Simulation summary

Calculations on BaInBi2 (space group P4/mmm, #123) with r2SCAN+rVV10 yield a shear modulus of 21.0 GPa, a Young's modulus of 53.5 GPa, a Poisson ratio of 0.27, a density of 8.54 g/cm³, a hydrostatic bulk modulus of 39.5 GPa and a universal anisotropy index of 0.23.

With r2SCAN+rVV10, we obtain for SrCaMgSbP (space group Cmc21, #36) a shear modulus of 26.7 GPa, a Young's modulus of 66.8 GPa, a Poisson ratio of 0.25, a density of 3.55 g/cm³, a hydrostatic bulk modulus of 44.1 GPa and a universal anisotropy index of 0.35.

Calculations on K2C3O3N3H (space group Cmcm, #63) with r²SCAN yield a shear modulus of 15.0 GPa, a Young's modulus of 39.3 GPa, a Poisson ratio of 0.31, a density of 2.30 g/cm³, a hydrostatic bulk modulus of 29.6 GPa and a universal anisotropy index of 6.4.

With r²SCAN, we obtain for FeNi6Sb (space group P4/mmm, #123) a shear modulus of 86.5 GPa, a Young's modulus of 226 GPa, a Poisson ratio of 0.30, a density of 9.35 g/cm³, a hydrostatic bulk modulus of 193 GPa and a universal anisotropy index of 0.24.

With GGA-PBEsol, we obtain for FeAl2B2 (space group P4/mbm, #127) a shear modulus of 134.1 GPa and a Young's modulus of 331 GPa.

Calculations on AgAlO2 (space group P63/mmc, #194) with r²SCAN yield a shear modulus of 64 GPa and a Young's modulus of 171 GPa.

Calculations on Ta4SnC2P (space group P-6m2, #187) with r²SCAN yield a shear modulus of 105 GPa, a Young's modulus of 271 GPa, a Poisson ratio of 0.29, a density of 12.8 g/cm³, a hydrostatic bulk modulus of 211 GPa and a universal anisotropy index of 0.20.

With r²SCAN, we obtain for MoCrRh4 (space group Amm2) a shear modulus of 121 GPa, a Young's modulus of 312 GPa, a Poisson ratio of 0.29, a density of 11.2 g/cm³, a hydrostatic bulk modulus of 248 GPa and a universal anisotropy index of 0.14.

With r²SCAN, we obtain for CeOs2B2 (space group Fddd, #70) a shear modulus of 58.3 GPa, a Poisson ratio of 0.35, a density of 12.1 g/cm³, a hydrostatic bulk modulus of 169 GPa, a universal anisotropy index of 0.96 and a bulk over shear modulus of 2.97.

With r²SCAN, we obtain for AgCu2TaS4 (space group P-42m, #111) a shear modulus of 19.6 GPa, a Young's modulus of 49.6 GPa, a Poisson ratio of 0.26, a density of 4.93 g/cm³, a hydrostatic bulk modulus of 34.7 GPa and a universal anisotropy index of 1.4.

With r²SCAN, we obtain for Sc6C3S2 (space group C2/m, #12) a shear modulus of 80.3 GPa, a Young's modulus of 194 GPa, a Poisson ratio of 0.21, a density of 3.43 g/cm³, a hydrostatic bulk modulus of 109 GPa and a universal anisotropy index of 0.08.

Calculations on Mg2HfN2 (space group P63mc, #186) with r2SCAN+rVV10 yield a shear modulus of 70 GPa and a Young's modulus of 176 GPa.

With r2SCAN+rVV10, we obtain for La4P3Se (space group Cmmm) a shear modulus of 47.0 GPa, a Young's modulus of 118 GPa, a Poisson ratio of 0.25, a density of 5.45 g/cm³, a hydrostatic bulk modulus of 78.7 GPa and a universal anisotropy index of 0.95.

With r²SCAN, we obtain for TiPt2Zn (space group Pmmn, #59) a shear modulus of 73.4 GPa, a Young's modulus of 197 GPa, a Poisson ratio of 0.34, a density of 14.2 g/cm³, a hydrostatic bulk modulus of 209 GPa and a universal anisotropy index of 0.82.

Calculations on KH3P2O6 (space group P21/c, #14) with r²SCAN yield a shear modulus of 11.3 GPa, a Young's modulus of 29.6 GPa, a Poisson ratio of 0.31, a density of 2.18 g/cm³, a hydrostatic bulk modulus of 25.4 GPa and a universal anisotropy index of 0.86.

Calculations on HfTaSe (space group P4/nmm, #129) with r2SCAN+rVV10 yield a shear modulus of 53.3 GPa, a Young's modulus of 130 GPa, a Poisson ratio of 0.22, a density of 12.2 g/cm³, a hydrostatic bulk modulus of 58.1 GPa and a universal anisotropy index of 2.8.

Calculations on LaAlSi2 (space group P-3m1, #164) with r²SCAN yield a shear modulus of 42 GPa and a Young's modulus of 107 GPa.

Calculations on Th5Pd2 (space group C2/c, #15) with r²SCAN yield a shear modulus of 21 GPa and a Young's modulus of 57 GPa.

Calculations on Al2N3H3 (space group Cmc21, #36) with r²SCAN yield a shear modulus of 51 GPa and a Young's modulus of 121 GPa.

Calculations on Sr2MnRh4Ge3 (space group P-4m2, #115) with r²SCAN yield a shear modulus of 47.0 GPa, a Young's modulus of 124 GPa, a Poisson ratio of 0.32, a density of 7.64 g/cm³, a hydrostatic bulk modulus of 115 GPa and a universal anisotropy index of 0.18.

Calculations on Li4CaZn2 (space group Cmmm, #65) with r²SCAN yield a shear modulus of 12 GPa and a Young's modulus of 30 GPa.

With r²SCAN, we obtain for SrMg3GeN4 (space group Cm) a shear modulus of 70 GPa and a Young's modulus of 175 GPa.

With r²SCAN, we obtain for Ti3NbMn8 (space group P3m1, #156) a shear modulus of 98.2 GPa, a Young's modulus of 215 GPa, a Poisson ratio of 0.09, a density of 6.52 g/cm³, a hydrostatic bulk modulus of 88.3 GPa and a universal anisotropy index of 0.02.

With r²SCAN, we obtain for Ti4GaSiC2 (space group P-6m2, #187) a shear modulus of 125 GPa, a Young's modulus of 298 GPa, a Poisson ratio of 0.19, a density of 4.92 g/cm³, a hydrostatic bulk modulus of 162 GPa and a universal anisotropy index of 0.01.